DFT results

HSE12s run on H4MnO2F2 (C2/m), on the lattice of H4CuO2F2 finished: E_onset (α = 10 μm⁻¹) = 9.366 eV, spectral reflectance at 589 nm = 3.505 %, index of refraction at 589 nm = 1.461, optical extinction coefficient at a wavelength of 589 nm = 0.000, index of refraction at 193 nm = 1.546, optical extinction coefficient at a wavelength of 193 nm = 0.013
r²SCAN run on AgGaSO (P1), P1 order with 60% unlike pairs (remark: doubtful: a label or description may not fit the structure that was computed) finished: E_onset (α = 10 μm⁻¹) = 2.981 eV, spectral reflectance at 589 nm = 18.78 %, index of refraction at 589 nm = 2.515, optical extinction coefficient at a wavelength of 589 nm = 0.173, index of refraction at 193 nm = 2.335, optical extinction coefficient at a wavelength of 193 nm = 1.271